Calculated properties

r2SCAN+rVV10 predicts that C₁₅H₁₅Br₂NO₄ (space group P1̄, No. 2) has a nitrogen 2p occupation number per atom of 3.2, a centre of gravity of the occupied N 2p states with respect to the top of the valence band of -6.26 eV, a bromine 4p occupation number per atom of 5.0 and a centre of gravity of the occupied Br 4p states with respect to the top of the valence band of -2.55 eV. DFT (r2SCAN) predicts that Gd₃SbO₃ (space group C2/m, No. 12) has an antimony 5p occupation number per atom of 4.0, a centre of gravity of the occupied Sb 5p states with respect to the top of the valence band of -2.21 eV, an oxygen 2p occupation number per atom of 4.8 and a centre of gravity of the occupied O 2p states with respect to the top of the valence band of -5.26 eV. DFT (r2SCAN) predicts that LaPt₂Sb₂ (space group P2₁/m, No. 11) has an antimony 5s occupation number per atom of 1.6, an EF-referenced center of mass of the occupied Sb 5s partial DOS of -10.07 eV, an antimony 5p occupation number per atom of 3.4 and an EF-referenced center of mass of the occupied Sb 5p partial DOS of -4.06 eV. DFT (r2SCAN) gives BaAu12Ga6 (space group R-3m) a gallium 4p occupation number per atom of 2.4 and an EF-referenced center of mass of the occupied Ga 4p partial DOS of -3.96 eV. DFT (r2SCAN) gives AgNb2O6 (space group P21/c) a silver 4d occupation number per atom of 9.4, a centre of gravity of the occupied Ag 4d states with respect to the top of the valence band of -2.92 eV, a niobium 4d occupation number per atom of 2.5, a centre of gravity of the occupied Nb 4d states with respect to the top of the valence band of -4.23 eV, an oxygen 2p occupation number per atom of 4.9 and a centre of gravity of the occupied O 2p states with respect to the top of the valence band of -2.96 eV. DFT (r2SCAN) predicts that Cu₂AgGa₂ (space group Cmmm, No. 65) has a copper 3d occupation number per atom of 9.7, an EF-referenced center of mass of the occupied Cu 3d partial DOS of -3.63 eV, a silver 4d occupation number per atom of 9.8, an EF-referenced center of mass of the occupied Ag 4d partial DOS of -5.20 eV, a gallium 4s occupation number per atom of 1.3 and an EF-referenced center of mass of the occupied Ga 4s partial DOS of -6.59 eV. DFT (r2SCAN) predicts that TaFeGa (space group Imma) has a tantalum 5d occupation number per atom of 4.1, an EF-referenced center of mass of the occupied Ta 5d partial DOS of -2.01 eV, an iron 3d occupation number per atom of 6.7, an EF-referenced center of mass of the occupied Fe 3d partial DOS of -2.49 eV, a gallium 4s occupation number per atom of 1.0 and an EF-referenced center of mass of the occupied Ga 4s partial DOS of -7.70 eV. r2SCAN+rVV10 gives C38H32O4Si4 (space group P-1) a hydrogen 1s occupation number per atom of 0.7, a centre of gravity of the occupied H 1s states with respect to the top of the valence band of -5.57 eV, a silicon 3p occupation number per atom of 1.2, a centre of gravity of the occupied Si 3p states with respect to the top of the valence band of -5.02 eV, a carbon 2p occupation number per atom of 3.0 and a centre of gravity of the occupied C 2p states with respect to the top of the valence band of -4.47 eV. r2SCAN+U predicts that Nb₃W(PO₄)₆ (space group R3, No. 146) has a niobium 4d occupation number per atom of 2.5, a centre of gravity of the occupied Nb 4d states with respect to the top of the valence band of -7.09 eV, a tungsten 5d occupation number per atom of 3.9, a centre of gravity of the occupied W 5d states with respect to the top of the valence band of -2.63 eV, a phosphorus 3p occupation number per atom of 1.0 and a centre of gravity of the occupied P 3p states with respect to the top of the valence band of -7.67 eV. DFT (r2SCAN) predicts that CrAl₆ (space group Cmcm, No. 63) has a chromium 3d occupation number per atom of 5.6, an EF-referenced center of mass of the occupied Cr 3d partial DOS of -1.75 eV, an aluminum 3p occupation number per atom of 2.1 and an EF-referenced center of mass of the occupied Al 3p partial DOS of -4.03 eV. DFT (r2SCAN) gives Bi2PaMoO8 (space group Cmmm) a protactinium 5f occupation number per atom of 1.5, a centre of gravity of the occupied Pa 5f states with respect to the top of the valence band of -3.48 eV, a molybdenum 4d occupation number per atom of 3.6, a centre of gravity of the occupied Mo 4d states with respect to the top of the valence band of -4.51 eV, an oxygen 2p occupation number per atom of 4.8 and a centre of gravity of the occupied O 2p states with respect to the top of the valence band of -3.99 eV. r2SCAN+U gives Ni₂FeSnO₆ (space group R3, No. 146) a nickel 3d occupation number per atom of 8.1, an EF-referenced center of mass of the occupied Ni 3d partial DOS of -3.27 eV, an iron 3d occupation number per atom of 5.6, an EF-referenced center of mass of the occupied Fe 3d partial DOS of -6.09 eV, a tin 5s occupation number per atom of 0.6 and an EF-referenced center of mass of the occupied Sn 5s partial DOS of -7.02 eV.